Within r²SCAN + SOC, hexagonal Mg2Co3P in P63/mmc is found to have an orbital moment of Co for c-axis magnetisation of 0.072 Bohr magnetons and an orbital magnetic moment of cobalt with spins along the a axis of 0.056 Bohr magnetons.

Within r²SCAN, TiNbCu in P21/m is found to have a Ti atomic magnetic moment μ(Ti) of 0.41 Bohr magnetons and a Nb atomic magnetic moment μ(Nb) of -0.07 Bohr magnetons.

Within r²SCAN+rVV10, monoclinic Na3Bi2ScSe6 in C2/m is found to have a conduction-band density-of-states effective mass of 1.2 m0, an effective DOS N_c (T = 300 K) of 3.1e+19 per cm³, an energy separation between the two lowest conduction bands of 0.50 eV, a hole eff. mass of 0.48 m0, an effective hole mass for density of states calculations of 0.87 m0 and a hole effective density of states (Nv) at 300 K of 2e+19 per cm³.

Within r²SCAN, tetragonal SrCuAgSi2 in I-4m2 is found to have a small-sphere absorption in water over the 400–700 nm range of 19 μm²/μm³ and a small-sphere absorption in water over the 700–1350 nm range of 11 μm²/μm³.